With HISS, we obtain for BiAlCsH (P3m1) an electron effective mass of 0.10 m₀.
Calculations on Hf2SnPtSe8 (P3m1) with EV93 yield an electron effective mass of 0.48 m₀.
Calculations on MgAl2SnO6 (R3) with LDA yield an electron effective mass of 0.38 m₀.
Calculations on a two-dimensional structure of Te2Se (P63mc) (2L) with LDA (VWN) yield an electron effective mass of 0.08 m₀.